* Cu [Fm-3m]: DFT (PBE) unit cell volume (4 atoms) 47.39 Å³
* Cs4Au2Cu2TeSe2S [No. 1]: DFT (PBEsol) (remark: doubtful: it relaxed to a cell whose proportions differ from the given one's by over 8%) unit cell volume (12 atoms) 450.2 Å³
* TaIrSb [No. 216]: DFT (PBE) volume of the conventional unit cell 244.8 Å³, number of atoms in the cell 12
* NbAlCo2 [No. 119]: MACE-MPA-0 (machine-learned potential) unit cell volume 105.4 Å³, number of atoms in the cell 8
* LiAlTe2 [I-42d]: DFT (PBEsol) cell volume V (16 atoms) 472.6 Å³
* ScInAl2N4 [I-4]: PET-OMAD-S (machine-learned potential) volume of the conventional unit cell (16 atoms) 199.5 Å³
* wurtzite-derived ZnSiN2: DFT (PBEsol) unit cell volume 164.1 Å³, number of formula units Z 4
* Sc4Ir3Sn [No. 123]: DFT (PBEsol) unit cell volume (Z = 1) 139.8 Å³
* PdSe2Br6 [P-1]: r2SCAN+D3(BJ) unit cell volume (9 atoms) 276.2 Å³, volume per atom 30.69 Å³
* InGaSiS4 [No. 23]: r2SCAN meta-GGA unit cell volume (Z = 2) 361.3 Å³
* LaCoCu2 [No. 160]: PET-OMat-S (machine-learned potential) unit-cell volume (hexagonal axes) 218.2 Å³, number of formula units Z 3
* TaSiB [No. 63]: r2SCAN meta-GGA unit-cell volume 139.1 Å³, number of formula units Z 4